Computed values

compound, symmetry, theory, remark, result
orthorhombic TaVMo2, Cmmm, r2SCAN, -, mass per unit volume 11.31 g/cm³; mean nearest-neighbor separation 2.629 Å; unit-cell edge length a 3.151 Å; cell parameter along the b axis 4.560 Å; c 8.657 Å; average V-site bond length (8 nearest neighbors) 2.676 Å
strontium vanadate fluorapatite (Sr5V3O12F), -, r2SCAN, -, mass per unit volume 4.13 g/cm³; formation energy with respect to competing phases -23 meV per atom; cohesion energy 5.99 eV per atom
tetragonal Ti6FeRh, I4/mmm, r2SCAN, -, mass per unit volume 5.94 g/cm³
a-Hf0.54Ta0.46O2.23, -, r2SCAN+rVV10, a learned potential made the glass, mass density ρm 8.811 g/cm³; elastic modulus 128.410 GPa; average coordination number of the cations 6.235; mean bond distance 2.057 Å; E_form -3.385 eV per atom